Within r2SCAN+U+rVV10, ZnMnCl4 [R-3m] is found to have a volume of the conventional unit cell (hexagonal axes, Z = 3) of 392.8 Å³. LaV₂OF₅ [Fdd2] was studied in r2SCAN, where its cell volume V equals 1045 Å³, its number of atoms in the cell equals 72 and its volume per atom equals 14.51 Å³. Within SevenNet-0 (machine-learned potential), Mn₃FeTe₄ [P3̄m1] is found to have a unit cell volume of 172.2 Å³ and a number of formula units Z of 1. YbCoIn₂ [Cmcm] was studied in PBEsol, where its volume of the unit cell (Z = 4) equals 319.2 Å³ and its volume per atom equals 19.95 Å³. Within r2SCAN, BaZnO [P3m1] is found to have a unit cell volume (Z = 4) of 251.5 Å³. Within PBE, ScSCl [Pmmn] is found to have a volume of the conventional unit cell of 163.0 Å³ and a number of atoms in the cell of 6. YRh₅Sn₂ [Immm] was studied in r2SCAN, where its unit cell volume (16 atoms) equals 289.6 Å³. Au5Tl [Cmmm] was studied in HISS, where its conventional cell volume (12 atoms) equals 222.6 Å³ and its volume per atom equals 18.55 Å³. Within SOGGA11, InSnBi [Cm] is found to have a cell volume (Z = 2) of 170.9 Å³ and a volume per atom of 28.48 Å³. Within r2SCAN, KBiCl₆ [R3̄m] is found to have a volume of the unit cell (hexagonal axes) of 810.0 Å³, a number of formula units Z of 3 and a volume per atom of 33.75 Å³. Within r2SCAN, CdHgC2S6 [R-3] is found to have a volume of the conventional unit cell (hexagonal axes) of 616.5 Å³ and a number of formula units Z of 3. MgCd₂O₃ [Cmc2₁] was studied in SevenNet-l3i5+D3(BJ) (machine-learned potential), where its volume of the unit cell equals 358.2 Å³, its number of formula units Z equals 4 and its volume per atom equals 14.93 Å³.